Calculated properties

amorphous Fe–Hf–B alloy (75 at.% Fe, 10 at.% Hf and 15 at.% B); r²SCAN (remark: a learned potential made the glass); mass density: 8.601 g cm⁻³; per-atom formation energy: 0.018 eV/atom
Y₄Mo₄O₁₁ (Pbam, No. 55); r2SCAN+rVV10; ρ: 6.41 g cm⁻³; formation energy with respect to competing phases: -48 meV per atom; cohesive energy: 6.84 eV/atom
Cu₄Si (I4/m, No. 87); r²SCAN; ρ: 8.11 g cm⁻³; formation energy with respect to competing phases: 32 meV per atom; cohesive energy: 4.10 eV/atom; electronic density of states at the Fermi level N(E_F): 0.25 per eV per atom [measured: Cu4Si (phase not stated): density = 7.53 g/cm³]
MgV₂F₆ (C2/m, No. 12); r²SCAN; ρ: 3.64 g cm⁻³; formation energy with respect to competing phases: 42 meV per atom; cohesive energy: 5.08 eV/atom
TlNdTe₂ (R3̄m, No. 166); r2SCAN+rVV10; ρ: 6.95 g cm⁻³; formation energy with respect to competing phases: -31 meV per atom [measured: density = 6.9 g/cm³ (α-NaFeO2 type, X-ray density)]
Zr₅O₃ (P6̄2m, No. 189); r²SCAN; ρ: 6.63 g cm⁻³; formation energy with respect to competing phases: 91 meV per atom; cohesive energy: 6.75 eV/atom
Co₃AlNi₂ (P3m1, No. 156); r²SCAN; ρ: 7.981 g cm⁻³; average nearest-neighbor distance: 2.443 angstrom; unit-cell parameter a: 2.550 angstrom; c-axis lattice parameter: 11.87 angstrom; mean bond length between the Co site and its 12 nearest neighbours: 2.504 angstrom
HfSeH₂ (R3m, No. 160); r²SCAN; ρ: 9.063 g cm⁻³; average nearest-neighbor distance: 2.161 angstrom; unit-cell parameter a: 3.467 angstrom; c-axis lattice parameter: 13.70 angstrom; mean bond length between the Se site and its 14 nearest neighbours: 2.868 angstrom